When CuZr [Cm] is calculated with PET-OMat-S (machine-learned potential), the unit-cell volume (Z = 8) is 279.7 Å³. We ran DFT (r2SCAN) on HfPd5In4 [P4/mmm] and found that its unit-cell volume is 177.2 Å³ and its number of atoms in the cell is 10. We ran DFT (r2SCAN) on Ir3 Np1 O12 Rb2 [R-3m] and found that its unit cell volume (hexagonal axes, Z = 3) is 818.6 Å³. We ran hybrid DFT (HSE06) on CsOsF6 (caesium hexafluoroosmate(V)) [R-3] (remark: doubtful: two programs disagree under PBEsol) and found that its cell volume V (hexagonal axes, Z = 3) is 472.4 Å³. When Au3 C3 La1 [P-3m1] is calculated with DFT (r2SCAN), the cell volume V is 981.1 Å³ and the number of formula units Z is 8. We ran PET-OMAD-S (machine-learned potential) on B1 indium mononitride and found that its cell volume V is 100.6 Å³ and its number of formula units Z is 4. When In2GaNAs2 [Imm2] is calculated with revPBE, the cell volume (Z = 2) is 281.3 Å³. When C5 Ge4 Si3 [P3m1] is calculated with r2SCAN+SOC, the cell volume V (12 atoms) is 152.3 Å³. When C1 N4 Nb4 Ta1 [Amm2] is calculated with DFT (r2SCAN), the conventional cell volume is 219.4 Å³ and the number of atoms in the cell is 20. When H2 Mo1 N2 [I-42d] is calculated with DFT (r2SCAN), the unit cell volume (20 atoms) is 210.2 Å³. When As1 Bi1 K2 S6 Sn1 [P3] is calculated with DFT (LDA), the unit cell volume is 277.4 Å³ and the number of atoms in the cell is 11. When Cu1 Mo1 [P21/m] is calculated with EAM (force field), the unit cell volume (Z = 2) is 58.60 Å³ and the volume per atom is 14.65 Å³. When F4 Li2 Zn1 [C2/m] is calculated with DFT (r2SCAN), the conventional cell volume is 158.5 Å³ and the number of formula units Z is 2. We ran DFT (r2SCAN) on Ba1 Br3 Na1 [Pnma] and found that its unit cell volume (Z = 4) is 616.0 Å³. We ran r2SCAN+rVV10 on Ca1 K2 Se4 U1 [P2/m] and found that its cell volume (8 atoms) is 235.4 Å³. We ran PBE+D3(BJ) on trigonal elemental selenium (remark: doubtful: it relaxed to a cell whose proportions differ from the given one's by over 8%) and found that its unit cell volume is 73.01 Å³ and its number of atoms in the cell is 3. We ran DFT-PBE on MnNi9Si2 [P4/mmm] and found that its volume of the unit cell is 130.4 Å³ and its number of formula units Z is 1. We ran hybrid DFT (HSE06) on Ge1 Mg1 Rh4 Zn2 [P4/mmm] and found that its cell volume V is 108.8 Å³ and its number of formula units Z is 1. When CdI2-type titanium(IV) telluride is calculated with rev-vdW-DF2, the unit-cell volume (Z = 1) is 79.47 Å³. We ran optB88-vdW on Mo2 Ta1 W3 [P4/mmm] and found that its unit cell volume is 97.96 Å³ and its number of formula units Z is 1. When Li1 Mn1 O4 Si1 [Imma] is calculated with DFT (r2SCAN), the cell volume V is 254.0 Å³ and the number of atoms in the cell is 28. When Br4 Cl2 Cs1 Li1 Sn1 [C2] is calculated with DFT (r2SCAN), the unit cell volume is 647.3 Å³, the number of atoms in the cell is 18 and the volume per atom is 35.96 Å³. When Hf1 O8 Si2 Th1 [I-4m2] is calculated with DFT-PBEsol, the volume of the unit cell is 289.1 Å³ and the number of formula units Z is 2. We ran PBEsol+D3(BJ) on C4 Ge4 La1 [P-6m2] and found that its unit cell volume is 170.4 Å³ and its number of atoms in the cell is 9. We ran DFT (r2SCAN) on Co1 N2 Ta4 [Cmcm] and found that its cell volume (28 atoms) is 359.8 Å³. We ran LAK on LaTaO4 (lanthanum orthotantalate) [Cmmm] and found that its unit cell volume (12 atoms) is 181.4 Å³. When ordered InSe0.75S0.25 [P3m1] is calculated with PET-OMAD-S+D3(BJ) (machine-learned potential), the conventional cell volume is 214.1 Å³ and the number of atoms in the cell is 8. We ran Stillinger-Weber (force field) on Hg2 S3 Te2 Zn3 [Cm] and found that its unit cell volume is 498.9 Å³ and its number of formula units Z is 2. When Zr2CoGe [P21/m] is calculated with DFT-PBEsol, the cell volume V is 138.3 Å³ and the number of formula units Z is 2. When In3Ga3Al2N8 [Cm] is calculated with GFN1-xTB (tight binding), the volume of the unit cell is 459.4 Å³, the number of formula units Z is 2 and the volume per atom is 14.36 Å³. We ran PET-OMat-S (machine-learned potential) on Cr1 Nb3 V2 [Cmmm] and found that its cell volume is 187.4 Å³ and its number of formula units Z is 2. We ran DFT (r2SCAN) on HfZr3S8 [I-42m] and found that its volume of the conventional unit cell is 501.7 Å³ and its number of formula units Z is 2.